{"formula": "Ta (tantalum)", "sg": "Fm-3m", "xc": "DFT-PBEsol", "unit cell volume (4 atoms) [Å³]": 73.06, "volume per atom [Å³]": 18.27}
{"formula": "Ca8Pd5Pt", "sg": "I-4", "xc": "DFT-r2SCAN", "unit cell volume [Å³]": 683.5, "number of formula units Z": 2}
{"formula": "MgGeAs2 (magnesium germanium arsenide)", "sg": "P-4m2", "xc": "DFT-PBEsol", "unit cell volume [Å³]": 98.54, "number of formula units Z": 1}
{"formula": "MnFeGe2", "sg": "P6/mmm", "xc": "DFT (LDA)", "unit cell volume [Å³]": 163.5, "number of atoms in the cell": 12}